First-principles data

r²SCAN gives Ti6AuSb (No. 200) a cell volume V (8 atoms) of 135.9 Å³ and a volume per atom of 16.99 Å³.